| Compound | Symmetry | Functional | Result |
|---|---|---|---|
| niccolite (NiAs) | - | DFT-PBEsol | unit cell volume (Z = 2) 55.43 Å³ |
| monoclinic Cu4Y3Si2Ge2 | No. 8 | DFT-r2SCAN | unit cell volume 376.7 Å³; number of formula units Z 2 |
| CsCl-type ScCu | - | MACE-MPA-0 (machine-learned potential) | unit cell volume 34.68 Å³; number of formula units Z 1; volume per atom 17.34 Å³ |
| ZrTi3Se8 | R-3m | r2SCAN+D3(BJ) | unit cell volume (hexagonal axes) 843.3 Å³; number of atoms in the cell 36; volume per atom 23.43 Å³ |